DFT results

r2SCAN meta-GGA predicts that the (10-10) surface plane of Hf₃Co₂In₃ intermetallic (space group P-62m) has a work function of 4.22 eV. r2SCAN+rVV10 predicts that terbium iridium iodide (Tb₆IrI₁₀) (space group P-1) (remark: 4f levels left out) has an energy above the convex hull of 0.0 meV per atom, a density ρ of 6.41 g/cc and an E_form (SOC) of -1.478 eV atom⁻¹. r2SCAN with HSE06 band edges predicts that a Fe dopant on a Zn site in Sr₂Zn₂O₂SeS (space group P3m1) (crystallographic site 1c: x/a = 2/3, y/b = 1/3, z/c = 0.26) has a zero-phonon line (ZPL) for electron capture at q = +1 of 1.93 eV, a Franck-Condon shift dFC for capture of an electron by a center of charge +1 of 0.54 eV, an average vibrational quantum for electron capture by a centre of charge +1 of 42 meV, a Huang–Rhys factor S (lower bound, electron capture, q = +1) of 12.8, a classical CC-diagram barrier to nonradiative electron trapping by a defect of charge +1 of 0.88 eV and an emission maximum assuming radiative electron capture by a center of charge +1 of 1.39 eV. r2SCAN meta-GGA predicts that Sr2Pt4AuGe3 (space group P-4m2) has a theoretical E_gap of 0.00 eV. optPBE-vdW gives Sc substituting for Ni in L12 PtNi3 (space group Pm-3m) (1 in 24) a density of electronic states g(E) within roughly 0.4 eV on either side of the Fermi level of 1.514 states/eV per atom, a spin polarization near the Fermi level of -42.01 % and a largest on-site spin moment of 0.655 μB. r2SCAN meta-GGA gives Zr₂TiAl₃ intermetallic (space group P6₃/mmc) a plasma frequency of 2.28 eV, a root-mean-square Fermi velocity of 2.08 ×10⁵ m/s, a ρλ of 22.1 ×10⁻¹⁶ Ω m², a lowest Drude plasma frequency of 1.94 eV, a maximum Drude plasma frequency of 2.43 eV and a resistivity–mean free path product along the best axis of 20.1 ×10⁻¹⁶ Ω m². r2SCAN meta-GGA gives mullite-type Bi₂Al₄O₉ a percent change in lattice parameter a per 1% change in volume of 0.40, a percent change in lattice parameter b per 1% change in volume of 0.31 and a Δc/c (%) per 1% ΔV/V of 0.30. r2SCAN meta-GGA predicts that Ca₂Pd₂ZnAl intermetallic (space group Ibam) has a bulk modulus B0 of 57 GPa. r2SCAN+rVV10 with HSE06 band edges gives lanthanum phosphide (100) on top of AlGaAs₂ (100) [zincblende (110)] a VBO (film relative to the substrate) of 0.50 eV and a CBO (film relative to the substrate) of -1.17 eV. r2SCAN+rVV10 with HSE06 band edges gives cubic cadmium sulfide (110) on top of KLaTe₂ (10-14) a VBO (film relative to the substrate) of -0.699 eV and a CBO (film relative to the substrate) of -0.548 eV. r2SCAN meta-GGA predicts that lead plutonium oxide (Pb₂PuO₅) (space group C2/m) has an in-plane electron effective mass of 5.0 m_e, an electron effective mass mn* (density of states) of 6.8 m_e, an electron effective density of states (Nc) at 300 K of 4.4e+20 per cm³, an energy separation to the next conduction band of the same spin of 0.12 eV, an in-plane hole effective mass of 40 m_e and a hole DOS mass mdh of 23 m_e. HSE06 hybrid DFT gives interstitial H in α-V2O5 (space group Pmmn) a transition level ε(+/0) measured from the VBM of 2.66 eV and a transition level ε(+/0) measured down from the CBM of 0.61 eV. r2SCAN meta-GGA predicts that dysprosium nickel antimonide (Dy₅Ni₂Sb) (space group I4/mcm) (remark: 4f levels left out) has a theoretical E_gap of 0.00 eV. PET-OMat-S (machine-learned potential) gives calcium indium tin oxide (CaIn₂SnO₆) (space group R3) (under an applied pressure of 12 GPa) a min. optical phonon freq. at Γ (imag. as negative) of 133.5 cm⁻¹. r2SCAN meta-GGA predicts that chromium iron carbide (Cr₂₁Fe₂C₆) (space group Fm-3m) has a density of states at the Fermi level of 0.61 per eV per atom. PET-OMAD-S (machine-learned potential) gives potassium zinc sulfide (K₂ZnS₂) (space group Ibam) a min. optical phonon freq. at Γ (imag. as negative) of 85.27 cm⁻¹. r2SCAN meta-GGA predicts that Ag₂SiS₃ (space group Cc) (remark: signs depend on the cell's orientation) has an electro-optic coefficient r11 of 4.54 pm/V, an electro-optic coefficient r21 of -2.82 pm/V, an electro-optic coefficient r62 of -2.31 pm/V, an electro-optic coefficient r51 of 2.05 pm/V, an electro-optic coefficient r42 of 2.02 pm/V and an electro-optic coefficient r23 of 1.64 pm/V. r2SCAN meta-GGA gives zinc-blende CdS (space group F-43m) (+0.5% uniaxial strain along [001]) a density ρ of 4.709 g/cc, a mean distance to the closest neighbouring atom of 2.548 Å, a minimum first-shell distance around Cd of 2.548 Å, a maximum distance from Cd to its first-shell neighbors of 2.548 Å and a ⟨ε⊥⟩ of -0.218 %. In the lab, unstrained CdS (cubic, F-43m) shows a density of 4.82 g/cm³. r2SCAN meta-GGA gives Na₄CaSi₂Se₆ (space group C2) a ΔE(VB1–VB2) of 0.17 eV. HSE06 with spin–orbit coupling predicts that hole transport in magnesium beryllium tin arsenide (MgBeSn₂As₄) (space group I-4) has a maximum PF/τ at 300 K with a Seebeck coefficient of at least 100 μV/K in magnitude of 6.4 ×10¹⁰ W/(m K² s) and a maximum PF/τ at 600 K with a Seebeck coefficient of at least 100 μV/K in magnitude of 26 ×10¹⁰ W/(m K² s). r2SCAN+rVV10 with HSE06 band edges predicts that a Mg dopant on a Cu site in CuTiPSe₅ (space group P-1) (Wyckoff 2i, x = 0.04, y = 0.35, z = 0.37, growth conditions giving the defect its lowest formation energy) has an E_form (EF at midgap) of 1.24 eV. r2SCAN meta-GGA predicts that MoInSn intermetallic (space group Fddd) has a density of states at the Fermi level of 0.48 per eV per atom. r2SCAN meta-GGA gives Lu2MnO2Se2 (space group P-4m2) an antiferromagnetic ordering temperature of 200 K, a mean-field transition temperature TMF of 531 K, a Curie-Weiss temperature θCW of -596 K, an energy width of the spin-wave spectrum of 56 meV and a fastest spin-wave speed of 21 km/s. DFT-LDA predicts that Na2BeGeAs2 (space group P3m1) has an elastic stiffness constant C13 of 14.33 GPa, an elastic stiffness constant C33 of 57.93 GPa, an elastic stiffness constant C44 of 9.22 GPa, a 50th-percentile optical transition energy of 3.160 eV and a VRH Poisson's ratio of 0.274. r2SCAN+rVV10 predicts that Fm-3m Ag(100) on Cmc21 Mg2PN3(100) (remark: this method failed a lab check: work of separation) has an interfacial work of separation of 1.01 J/m². r2SCAN meta-GGA gives nickel germanide (Ni₅Ge₃) (space group C2/c) a ρλ figure of merit along the worst transport axis of 15.7 ×10⁻¹⁶ Ω m². HSE06 hybrid DFT gives La2SnSe (space group I41/amd) (temperature: 300, grain: 1) a τ_4ph⁻¹/τ_tot⁻¹ for heat-carrying phonons at T = 300 K (HSE06, Boltzmann equation) of 15.1 % and a Λ at κ_cum/κL = 0.5 (HSE06 phonon BTE, 300 K) of 42.4 nm. r2SCAN+U predicts that rubidium nickel vanadium oxide (RbNiVO₄) (space group R-3) has a VB1–VB2 splitting in the spin channel of the VBM of 0.22 eV. r2SCAN+rVV10 predicts that C₆H₈AuCl₅N₄ (space group C2/c) has an elastic constant C44 of 7.9 GPa, an elastic constant C55 of 7.4 GPa, an elastic constant C66 of 4.0 GPa, an elastic constant C15 of 0.4 GPa, an elastic constant C25 of 7.4 GPa and an elastic constant C35 of 11.0 GPa. r2SCAN+rVV10 gives Sr4N2Cl5 (space group Immm) a principal component of the electric field gradient at the nitrogen site of -5.69 ×10²¹ V/m², a ηQ(N) of 0.25, a magnitude of the N quadrupole coupling constant of 2.81 MHz and a highest N NQR frequency of 2.28 MHz. Boltzmann equation in r2SCAN+rVV10, with Be's mass set to 24 gives zinc-blende beryllium polonide (temperature: 300, mass of: Be, mass: 24.0) a Tr(κph)/3 at T = 300 K from the phonon Boltzmann equation at the r2SCAN level, with one atomic species assigned a different mass of 84.19 W/mK, a largest eigenvalue of κ_lat (r2SCAN, phonon BTE, T = 300 K, one element's mass altered) of 84.19 W/mK, a minimum over directions of the lattice thermal conductivity κl at 300 K from r2SCAN Boltzmann transport with mass substitution on one element of 84.19 W/mK, a κ_lat anisotropy ratio (max/min) at 300 K from the r2SCAN phonon BTE with mass substitution on a single element of 1.00, a direction-averaged κL at 300 K without isotope scattering (r2SCAN phonon BTE, modified atomic mass for one element) of 84.19 W/mK and a mean phonon Γ/ω at 300 K (r2SCAN BTE, atomic mass of one species altered) of 0.19 %. r2SCAN meta-GGA predicts that barium tin ruthenium oxide (BaSnRuO₅) (space group R3m) has an E_form of -1.93 eV atom⁻¹.